DFT results

We ran r²SCAN+U on Ni3Co2O6 [C2/m, #12] and found that its unit-cell volume is 204.6 Å³ and its number of atoms in the cell is 22.
We ran r²SCAN+U on MgNi2O3 [R3m, #160] and found that its unit cell volume (hexagonal axes, 36 atoms) is 331.9 Å³.
When α-cesium chloride [Pm-3m, #221] is calculated with PET-OMAD-S+D3(BJ) (machine-learned potential), the volume of the unit cell is 63.07 Å³ and the number of atoms in the cell is 2.
We ran GGA-PBEsol on NaSc2AgO4 [C2/m, #12] and found that its cell volume V (16 atoms) is 192.0 Å³.
We ran r²SCAN on CsCuBr2 [I-42d, #122] and found that its volume of the unit cell (Z = 4) is 517.3 Å³.
When Sr2PdTiO6 [P21/c, #14] is calculated with r²SCAN, the unit cell volume (20 atoms) is 239.6 Å³.
When BaSr4O5 [C2/m, #12] is calculated with r²SCAN+rVV10, the volume of the unit cell is 355.4 Å³ and the number of atoms in the cell is 20.
We ran r²SCAN+D4 on Zn2NCl [P-3m1, #164] and found that its cell volume V (Z = 2) is 127.0 Å³.
We ran r²SCAN+rVV10 on K3MnS4 [P-6, #174] and found that its unit cell volume is 457.1 Å³ and its number of atoms in the cell is 16.
When RbTcF6 [Fm-3m, #225] is calculated with GGA-PBEsol, the unit cell volume is 811.4 Å³, the number of atoms in the cell is 32 and the volume per atom is 25.36 Å³.
When CaMg2Co [Cmcm, #63] is calculated with vdW-DF2, the cell volume (Z = 4) is 353.1 Å³.
We ran r²SCAN+U on FeAlF6 [R-3, #148] and found that its unit cell volume (hexagonal axes, 24 atoms) is 279.4 Å³.
We ran r²SCAN on NaLiLu2F8 [Cmcm, #63] and found that its volume of the conventional unit cell is 581.3 Å³ and its number of formula units Z is 4.
When HfTi3C4 [Pm-3m] is calculated with r²SCAN+rVV10, the conventional cell volume is 85.84 Å³, the number of atoms in the cell is 8 and the volume per atom is 10.73 Å³.
We ran GGA-PBE on LaIn3 [Pm-3m] and found that its cell volume V is 110.2 Å³ and its number of atoms in the cell is 4.
We ran HSE on BaTi5O11 (barium pentatitanate) [P21/c, #14] and found that its unit-cell volume is 801.7 Å³ and its number of atoms in the cell is 68.